* Co<sub>2</sub>FeSc<sub>8</sub> (No. 12): r2SCAN electronic density of states at the Fermi level N(E<sub>F</sub>) 1.09 per eV per atom
* Cl<sub>6</sub>Eu<sub>2</sub>Rb (No. 162): r²SCAN+rVV10 electronic density of states at the Fermi level N(E<sub>F</sub>) 1.04 per eV per atom
* Sr2NiPt3Ge4 (P-4m2): r2SCAN electronic density of states at the Fermi level N(E<sub>F</sub>) 0.47 per eV per atom
* In<sub>3</sub>La<sub>12</sub>Mg (No. 123): r2SCAN electronic density of states at the Fermi level N(E<sub>F</sub>) 1.19 per eV per atom
* GaNPdSr<sub>2</sub> (No. 11): r2SCAN electronic density of states at the Fermi level N(E<sub>F</sub>) 0.30 per eV per atom
* Ca<sub>2</sub>Mn<sub>2</sub>NP<sub>2</sub> (No. 12): r2SCAN electronic density of states at the Fermi level N(E<sub>F</sub>) 0.19 per eV per atom
* Ag<sub>3</sub>Ca<sub>2</sub>Y (No. 65): r2SCAN electronic density of states at the Fermi level N(E<sub>F</sub>) 0.65 per eV per atom
* AgGa<sub>2</sub>Pt<sub>2</sub> (No. 127): r2SCAN electronic density of states at the Fermi level N(E<sub>F</sub>) 0.21 per eV per atom